Ge2 Nb1 V2 W1 (P4mm) by hybrid DFT (HSE06) => mean density of states in a window of roughly ±0.2 eV centred on EF 0.524 states/eV per atom
CsAuSe3 (C2/c) by r2SCAN + spin-orbit coupling (remark: The undoped crystal's own electrons and holes change the coefficient by 10 μV/K or more up to 10¹⁸ per cm³ at 900 K, and the second set's often at heavier doping and lower temperature too. Those values hang on the gap, and on giving electrons and holes the same relaxation time. r2SCAN usually makes a gap too narrow. HSE06 gives these bands a gap of 1.71 eV) => intrinsic Seebeck coefficient along the direction of highest electrical conductivity at 600 K -484 μV K⁻¹, intrinsic Seebeck coefficient along the direction of highest electrical conductivity at 900 K -300 μV K⁻¹, Seebeck coefficient S of the undoped material at 600 K along the axis of second-highest conductivity -394 μV K⁻¹, Seebeck coefficient S of the undoped material at 900 K along the axis of second-highest conductivity -265 μV K⁻¹, thermopower S at 600 K (undoped, direction of third-highest electrical conductivity) 31 μV K⁻¹, thermopower S at 900 K (undoped, direction of third-highest electrical conductivity) -1 μV K⁻¹
ordered In1.5Al0.5S3 (I4_1/amd) by hybrid DFT (HSE06) => magnetic moment 0.00 Bohr magnetons per atom
Ge1 O5 Sr3 (I4cm) by DFT (r2SCAN) => E_f -2.77 eV/atom
Ba2 Ga3 Zn2 (C2/m) by DFT (r2SCAN) => dip position in the reflection spectrum 390 nm, dip reflectance 47 %
Ag1 Cd2 Cu1 La2 P4 (Cm) by WC (remark: doubtful: the gap is so narrow that the bands may be inverted) => orientationally averaged effective hole mass (harmonic average) 0.269 m_e
C1 Hf2 Se1 (R3m) by vdW-DF3-opt2 (remark: doubtful: it includes the strain energy of another functional's geometry) => E_f -1.24 eV/atom
Al1 Pt5 Zn2 (Pbam) by DFT (r2SCAN) => principal EFG component Vzz at the Zn site 1.70 ×10²¹ V/m², EFG asymmetry parameter η at the Zn site 0.08, size of the Zn NMR quadrupolar coupling CQ 5.02 MHz, max. NQR freq. (Zn) 1.50 MHz, principal EFG component Vzz at the Al site 1.98 ×10²¹ V/m², EFG asymmetry parameter η at the Al site 0.44
Mg3 S1 Te2 (Cc) by hybrid DFT (HSE06) => computed minimum direct energy gap 3.21 eV, computed E_gap with SO coupling 3.02 eV
Au3 In1 Sr2 Zn4 (P-4m2) by DFT (r2SCAN) => E_f -0.51 eV/atom
Ba2AgSi3 (Fddd), C on Si's site, site 16f at 0.12 0.47 0.12, in the growth that favours it most by r2SCAN with HSE06 band edges => formation energy at the VBM for charge state 0 1.98 eV
Al1 As3 Ga1 In1 (Pmm2) by DFT (PBEsol) => bulk modulus K 65 GPa
Ca3CoC4 (C2/m) by DFT (r2SCAN) => volume dependence of the magnetic moment, ∂ln m/∂ln V 1.28, K 70.9 GPa
Au2 S4 Sr1 (I4_1/a), at 600 K by DFT (r2SCAN) => κL along a in a single 100 nm grain 2.2 W m⁻¹ K⁻¹, κL along b in a single 100 nm grain 2.2 W m⁻¹ K⁻¹, c-axis lattice thermal conductivity of a single 100 nm grain 2.8 W m⁻¹ K⁻¹
Eu1 Ir2 Si2 (I4/mmm) by DFT (r2SCAN) => dip position in the reflection spectrum 400 nm, dip reflectance 34 %
Sr2Pd4AlSn3 (P-4m2) by DFT (r2SCAN) => imaginary part of the dielectric constant due to interband transitions at 0.5 eV 79, imaginary part of the dielectric constant due to interband transitions at 0.75 eV 45, imaginary part of the dielectric constant due to interband transitions at 1 eV 26, imaginary part of the dielectric constant due to interband transitions at 1.25 eV 20, imaginary part of the dielectric constant due to interband transitions at 1.5 eV 15, imaginary part of the dielectric constant due to interband transitions at 2 eV 11